Rb₄OCl₂ (space group I4/mmm) was studied in N12, where its cell volume (Z = 2) equals 487.5 Å³.
Within r2SCAN+rVV10, Bi₂O₅S (space group Pnma) is found to have a cell volume of 445.8 Å³ and a number of formula units Z of 4.
Within SevenNet-l3i5 (machine-learned potential), Al₅Mn₂V (space group I4/mmm) is found to have a cell volume (16 atoms) of 221.3 Å³ and a volume per atom of 13.83 Å³.
Within HSE06, FeKF₄ (space group Pmm2) is found to have a cell volume of 282.6 Å³ and a number of formula units Z of 3.